{"compound": "Al7 Ca3 Pd4", "space_group": "C2/m", "method": "r2SCAN", "plasma energy ħω_p [eV]": 4.01, "rms band velocity at the Fermi level [×10⁵ m/s]": 5.80, "product of electrical resistivity ρ and carrier mean free path λ [×10⁻¹⁶ Ω m²]": 18.8, "minimum plasma energy ħω_p [eV]": 2.69, "largest principal plasma frequency [eV]": 5.00, "resistivity–mean free path product along the best axis [×10⁻¹⁶ Ω m²]": 12.5}
{"compound": "La5Ti2O12", "space_group": "C2/m", "method": "r2SCAN", "plasma energy ħω_p [eV]": 0.68, "rms band velocity at the Fermi level [×10⁵ m/s]": 0.84, "product of electrical resistivity ρ and carrier mean free path λ [×10⁻¹⁶ Ω m²]": 101, "minimum plasma energy ħω_p [eV]": 0.48, "largest principal plasma frequency [eV]": 0.78, "resistivity–mean free path product along the best axis [×10⁻¹⁶ Ω m²]": 82.1}
{"compound": "Nb2 Si1 V3", "space_group": "P63/mmc", "method": "r2SCAN", "plasma energy ħω_p [eV]": 3.58, "rms band velocity at the Fermi level [×10⁵ m/s]": 3.01, "product of electrical resistivity ρ and carrier mean free path λ [×10⁻¹⁶ Ω m²]": 12.5, "minimum plasma energy ħω_p [eV]": 3.22, "largest principal plasma frequency [eV]": 4.20, "resistivity–mean free path product along the best axis [×10⁻¹⁶ Ω m²]": 9.68}
{"compound": "Al4 Ba7 Si9", "space_group": "Fmm2", "method": "r2SCAN", "plasma energy ħω_p [eV]": 1.31, "rms band velocity at the Fermi level [×10⁵ m/s]": 2.53, "product of electrical resistivity ρ and carrier mean free path λ [×10⁻¹⁶ Ω m²]": 80.4, "minimum plasma energy ħω_p [eV]": 0.94, "largest principal plasma frequency [eV]": 1.80, "resistivity–mean free path product along the best axis [×10⁻¹⁶ Ω m²]": 47.0}
{"compound": "MgHfPt4Zn2", "space_group": "P4/mmm", "method": "r2SCAN", "plasma energy ħω_p [eV]": 5.83, "rms band velocity at the Fermi level [×10⁵ m/s]": 8.58, "product of electrical resistivity ρ and carrier mean free path λ [×10⁻¹⁶ Ω m²]": 12.7, "minimum plasma energy ħω_p [eV]": 2.92, "largest principal plasma frequency [eV]": 6.84, "resistivity–mean free path product along the best axis [×10⁻¹⁶ Ω m²]": 9.45}
{"compound": "CsCl-type ErCd", "method": "r2SCAN", "plasma energy ħω_p [eV]": 4.68, "rms band velocity at the Fermi level [×10⁵ m/s]": 5.33, "product of electrical resistivity ρ and carrier mean free path λ [×10⁻¹⁶ Ω m²]": 12.3}
{"compound": "Al2 Ga2 Mn11 V1", "space_group": "R-3m", "method": "r2SCAN", "plasma energy ħω_p [eV]": 3.13, "rms band velocity at the Fermi level [×10⁵ m/s]": 3.01, "product of electrical resistivity ρ and carrier mean free path λ [×10⁻¹⁶ Ω m²]": 17.1, "minimum plasma energy ħω_p [eV]": 2.87, "largest principal plasma frequency [eV]": 3.26, "resistivity–mean free path product along the best axis [×10⁻¹⁶ Ω m²]": 15.8}
{"compound": "Ba4 Ni1 Zn3", "space_group": "Pmm2", "method": "r2SCAN", "plasma energy ħω_p [eV]": 2.76, "rms band velocity at the Fermi level [×10⁵ m/s]": 3.56, "product of electrical resistivity ρ and carrier mean free path λ [×10⁻¹⁶ Ω m²]": 25.0, "minimum plasma energy ħω_p [eV]": 1.93, "largest principal plasma frequency [eV]": 3.55, "resistivity–mean free path product along the best axis [×10⁻¹⁶ Ω m²]": 16.9}
{"compound": "Nb3 Ru4 Ti1", "space_group": "P4/mmm", "method": "r2SCAN", "plasma energy ħω_p [eV]": 4.33, "rms band velocity at the Fermi level [×10⁵ m/s]": 4.21, "product of electrical resistivity ρ and carrier mean free path λ [×10⁻¹⁶ Ω m²]": 12.8, "minimum plasma energy ħω_p [eV]": 3.08, "largest principal plasma frequency [eV]": 4.83, "resistivity–mean free path product along the best axis [×10⁻¹⁶ Ω m²]": 10.6}
{"compound": "Ir5 Pd1 Sc6", "space_group": "Cmmm", "method": "r2SCAN", "plasma energy ħω_p [eV]": 3.83, "rms band velocity at the Fermi level [×10⁵ m/s]": 5.29, "product of electrical resistivity ρ and carrier mean free path λ [×10⁻¹⁶ Ω m²]": 19.9, "minimum plasma energy ħω_p [eV]": 2.78, "largest principal plasma frequency [eV]": 4.35, "resistivity–mean free path product along the best axis [×10⁻¹⁶ Ω m²]": 15.7}
{"compound": "Ge2 La1 Mg4", "space_group": "P42/mnm", "method": "r2SCAN", "plasma energy ħω_p [eV]": 3.86, "rms band velocity at the Fermi level [×10⁵ m/s]": 6.80, "product of electrical resistivity ρ and carrier mean free path λ [×10⁻¹⁶ Ω m²]": 24.2, "minimum plasma energy ħω_p [eV]": 3.54, "largest principal plasma frequency [eV]": 4.44, "resistivity–mean free path product along the best axis [×10⁻¹⁶ Ω m²]": 18.5}
{"compound": "Ca4Cu3In", "space_group": "Pmm2", "method": "r2SCAN", "plasma energy ħω_p [eV]": 3.90, "rms band velocity at the Fermi level [×10⁵ m/s]": 4.90, "product of electrical resistivity ρ and carrier mean free path λ [×10⁻¹⁶ Ω m²]": 17.6, "minimum plasma energy ħω_p [eV]": 3.06, "largest principal plasma frequency [eV]": 4.58, "resistivity–mean free path product along the best axis [×10⁻¹⁶ Ω m²]": 13.0}